DFT results

NaTl2 (space group P6/mmm) by DFT (r2SCAN) => magnetic moment 0.00 μB per formula unit
PaVB2 (space group Pnma) by DFT (r2SCAN) => magnetic moment 0.00 μB per formula unit
BBeZr (space group No. 47) by DFT (r2SCAN) => magnetic moment 0.00 μB per formula unit
Mg8O32Sc15Ti (space group No. 166) by PBE0 (remark: the magnetic order is undecided) => magnetic moment 1.00 μB per formula unit
F3SV (space group No. 14) by r2SCAN+U => magnetic moment 0.00 μB per formula unit
τ-AlMn (space group No. 123) by optB86b-vdW (remark: other calculations of this phase find no net moment) => magnetic moment 2.35 μB per formula unit
Ge3W7 (space group No. 123) by DFT (r2SCAN) => magnetic moment 0.00 μB per formula unit
Ge3SiTi2 (space group No. 5) by DFT (r2SCAN) => magnetic moment 0.00 μB per formula unit
CoMgO2 (space group No. 31) by DFT (PBEsol) (remark: not the ground state) => magnetic moment 3.00 μB per formula unit
Fe6Si6Ta (space group No. 191) by DFT (PBEsol) (remark: not the ground state) => magnetic moment 7.14 μB per formula unit
Ag5Pd4Pr (space group No. 123) by DFT (r2SCAN) (remark: 4f moments left out) => magnetic moment 0.00 μB per formula unit
GaAlTe5 (space group Cm) by r2SCAN+rVV10 => magnetic moment 0.00 μB per formula unit
Be4LaN4Na (space group No. 97) by DFT (r2SCAN) => magnetic moment 0.00 μB per formula unit
C16H20Co3N14O12 (space group No. 2) by r2SCAN+rVV10 => magnetic moment 9.00 μB per formula unit
SSe7V2W2 (space group No. 156) by r2SCAN+D3(BJ) (remark: another spin order may be lower) => magnetic moment 1.96 μB per formula unit
B3Cr5 (space group No. 140) by r2SCAN+rVV10 => magnetic moment 0.00 μB per formula unit
Ca3FeN3 (space group No. 176) by AM05 => magnetic moment 0.00 μB per formula unit
Li2MnP4O12 (space group Pnma) by r2SCAN+U => magnetic moment 0.00 μB per formula unit
Cs4F12Ni3Sr (space group No. 166) by DFT (r2SCAN) (remark: another spin order may be lower) => magnetic moment 6.0 μB per formula unit
KNbTe2 (space group No. 166) by DFT (r2SCAN) (remark: the magnetic order is undecided) => magnetic moment 0.00 μB per formula unit
Cs3PbO3I (space group P63/m) by DFT (r2SCAN) => magnetic moment 0.00 μB per formula unit
permingeatite (Cu3SbSe4) by DFT (r2SCAN) => magnetic moment 0.00 μB per formula unit
Ge5S18 (space group No. 3) by optB86b-vdW => magnetic moment 0.00 μB per formula unit
K5NaS3 (space group I-4m2) by HSEsol => magnetic moment 0.00 μB per formula unit
NiO7ReV (space group No. 146) by r2SCAN+U (remark: the magnetic order is undecided) => magnetic moment 2.0 μB per formula unit
Ba6Pt5Te11 (space group No. 12) by DFT (r2SCAN) => magnetic moment 0.00 μB per formula unit
Au2CoGa6 (space group No. 139) by DFT (r2SCAN) => magnetic moment 0.00 μB per formula unit
Ho2ZnSb4 (space group P-4m2) by r2SCAN+rVV10 (remark: 4f moments left out) => magnetic moment 0.00 μB per formula unit
Fe2O6PbSr (space group No. 123) by DFT (r2SCAN) (remark: another spin order may be lower) => magnetic moment 7.41 μB per formula unit
Al4MnNi2Ru (space group No. 123) by hybrid DFT (HSE06) (remark: another spin order may be lower) => magnetic moment 2.97 μB per formula unit
LiBH4 (space group Ama2) by DFT (r2SCAN) => magnetic moment 0.00 μB per formula unit
Li4O5Sc2 (space group No. 65) by DFT (r2SCAN) => magnetic moment 0.00 μB per formula unit